Simulation summary

| Compound | Symmetry | Functional | Remark | Result | experiment |
|---|---|---|---|---|---|
| LaRhPtIn | P-3m1, trigonal | r²SCAN | - | energy above hull 68 meV/atom; cohesive energy 5.20 eV/atom; states at Fermi level 0.53 per eV per atom; unenhanced Sommerfeld coefficient 4.96 mJ/(mol K²); density 10.66 g/cm³; formation energy with spin-orbit coupling -0.820 eV/atom | - |
| Ni2ZrTe3 | P21/m | r2SCAN+rVV10 | - | energy above hull 22 meV/atom; cohesive energy 4.47 eV/atom; states at Fermi level 0.69 per eV per atom; unenhanced Sommerfeld coefficient 9.78 mJ/(mol K²); density 6.83 g/cm³; formation energy with spin-orbit coupling -0.581 eV/atom | - |
| Ni4Zn | I4/m, tetragonal | PBEsol+DMFT | - | electronic heat capacity coefficient γ 54.90 mJ/(mol K²) | - |
| Ho2CoIn8 | P4/mmm, tetragonal | r²SCAN | - | isochoric heat capacity (50 K) 135 J/(mol K); isochoric heat capacity (100 K) 222 J/(mol K); isochoric heat capacity (200 K) 260 J/(mol K); isochoric heat capacity (298 K) 267 J/(mol K); isochoric heat capacity (600 K) 273 J/(mol K); isochoric heat capacity (1000 K) 274 J/(mol K) | - |
| Sc3ZrO | Cm, monoclinic | r²SCAN | - | energy above hull 34 meV/atom; cohesive energy 5.38 eV/atom; states at Fermi level 0.59 per eV per atom; unenhanced Sommerfeld coefficient 7.00 mJ/(mol K²); density 4.19 g/cm³ | - |
| Sc6MnBi2 | P-62m, hexagonal | r²SCAN | - | energy above hull 0.0 meV/atom; cohesive energy 4.05 eV/atom; states at Fermi level 0.43 per eV per atom; unenhanced Sommerfeld coefficient 9.18 mJ/(mol K²); density 5.76 g/cm³; formation energy with spin-orbit coupling -0.478 eV/atom | - |
| LaCoGeP | P4/nmm | PBEsol+DMFT | - | electronic heat capacity coefficient γ 7.352 mJ/(mol K²) | - |
| glassy (SiO2)0.9(CaO)0.1 | - | r2SCAN+rVV10 | a learned potential made the glass; the cells have voids | vibrational entropy at 300 K 1.77 k_B per atom; zero-point energy 101 meV/atom | - |
| Y2Ag5Zn5 | Pmmm, orthorhombic | r²SCAN | - | energy above hull 27 meV/atom; cohesive energy 2.75 eV/atom; states at Fermi level 0.46 per eV per atom; unenhanced Sommerfeld coefficient 13.0 mJ/(mol K²); density 7.90 g/cm³ | - |
| Be2Sn2AsP3 | C2 | r²SCAN | - | vibrational entropy (50 K) 16.8 J/(mol K); vibrational entropy (100 K) 55.2 J/(mol K); vibrational entropy (200 K) 130.4 J/(mol K); vibrational entropy (298 K) 192.0 J/(mol K); vibrational entropy (600 K) 317.6 J/(mol K); vibrational entropy (1000 K) 416.0 J/(mol K) | - |
| V3PdN | Pm-3m | PBEsol | - | lowest optical phonon at the zone centre (negative if imaginary) 164.0 cm⁻¹; mean linear thermal expansion coefficient at 300 K 6.681 10⁻⁶/K; mean Grüneisen parameter at 300 K 1.699; heat capacity at constant pressure at 300 K 106.90 J/(mol K); entropy at 298.15 K 125.15 J/(mol K) | - |
| La2AgZn | P4/mmm, tetragonal | r²SCAN | - | energy above hull 2 meV/atom; cohesive energy 3.35 eV/atom; states at Fermi level 0.93 per eV per atom; unenhanced Sommerfeld coefficient 8.72 mJ/(mol K²); density 6.92 g/cm³ | - |
| Sr2NiPdP2 | P-6m2 | r²SCAN | - | energy above hull 49 meV/atom; cohesive energy 4.20 eV/atom; states at Fermi level 0.56 per eV per atom; unenhanced Sommerfeld coefficient 7.86 mJ/(mol K²); density 5.29 g/cm³ | - |
| LaY5Au6 | Cmmm | r²SCAN | - | energy above hull 55 meV/atom; cohesive energy 4.65 eV/atom; states at Fermi level 0.60 per eV per atom; unenhanced Sommerfeld coefficient 16.9 mJ/(mol K²); density 10.31 g/cm³; formation energy with spin-orbit coupling -0.921 eV/atom | - |
| Pt2ScO6 | P-31m, trigonal | r²SCAN | - | energy above hull 93 meV/atom; cohesive energy 5.04 eV/atom; states at Fermi level 0.48 per eV per atom; unenhanced Sommerfeld coefficient 10.17 mJ/(mol K²); density 8.62 g/cm³; formation energy with spin-orbit coupling -1.459 eV/atom | - |
| Zr2IrSi | Amm2, orthorhombic | r²SCAN | - | energy above hull 59 meV/atom; cohesive energy 6.74 eV/atom; states at Fermi level 0.69 per eV per atom; unenhanced Sommerfeld coefficient 6.52 mJ/(mol K²); density 9.02 g/cm³; formation energy with spin-orbit coupling -0.954 eV/atom | - |
| MgGa4 | I4/mmm, tetragonal | r²SCAN | - | energy above hull 94 meV/atom; cohesive energy 2.62 eV/atom; states at Fermi level 0.31 per eV per atom; unenhanced Sommerfeld coefficient 3.70 mJ/(mol K²); density 5.27 g/cm³ | - |
| CaLu2O4 | Pnma | r²SCAN | - | density at 300 K 8.09 g/cm³; static bulk modulus 123 GPa; bulk modulus at 0 K 122 GPa; bulk modulus at 300 K 122 GPa; heat capacity at constant pressure at 300 K 147.0 J/(mol K); specific heat at 300 K 0.324 J/(g K) | density 8.09 g/cm³ (CaFe2O4 type, single crystal, X-ray diffraction) |
| Ti4ZnSnN2 | P-6m2, hexagonal | r²SCAN | - | energy above hull 39 meV/atom; cohesive energy 5.27 eV/atom; states at Fermi level 0.54 per eV per atom; unenhanced Sommerfeld coefficient 10.16 mJ/(mol K²); density 6.14 g/cm³; formation energy with spin-orbit coupling -1.143 eV/atom | - |
| K2Pd3S4 | Fddd, orthorhombic | r²SCAN | - | isochoric heat capacity (50 K) 73.8 J/(mol K); isochoric heat capacity (100 K) 135.0 J/(mol K); isochoric heat capacity (200 K) 190.8 J/(mol K); isochoric heat capacity (298 K) 207.9 J/(mol K); isochoric heat capacity (600 K) 220.5 J/(mol K); isochoric heat capacity (1000 K) 223.2 J/(mol K) | - |
| TiV5Pd2 | P-4m2 | r²SCAN | - | energy above hull 59 meV/atom; cohesive energy 4.72 eV/atom; states at Fermi level 0.97 per eV per atom; unenhanced Sommerfeld coefficient 18.24 mJ/(mol K²); density 7.55 g/cm³ | - |
| Sc4InN5 | I4/m | PBEsol | - | heat capacity at constant pressure at 300 K 196.7 J/(mol K); entropy at 298.15 K 172.3 J/(mol K); long-wavelength refractive index (mean over directions) 3.174 | - |
| Si2BP | I-42d, tetragonal | r²SCAN | - | vibrational entropy (50 K) 1.2 J/(mol K); vibrational entropy (100 K) 8.4 J/(mol K); vibrational entropy (200 K) 32.8 J/(mol K); vibrational entropy (298 K) 56.8 J/(mol K); vibrational entropy (600 K) 114.0 J/(mol K); vibrational entropy (1000 K) 161.6 J/(mol K) | - |
| LaTaIr2Al | I-4m2, tetragonal | r²SCAN | - | energy above hull 13 meV/atom; cohesive energy 6.77 eV/atom; states at Fermi level 1.20 per eV per atom; unenhanced Sommerfeld coefficient 14.15 mJ/(mol K²); density 12.17 g/cm³; formation energy with spin-orbit coupling -0.830 eV/atom | - |